DFT results

- Ca2PaScBi4 [#10]: r2SCAN+rVV10 energy above hull (E_hull) 14 meV atom⁻¹, cohesive energy 4.01 eV per atom, ρ_calc 7.89 g/cm^3, formation energy per atom including spin-orbit coupling -0.805 eV per atom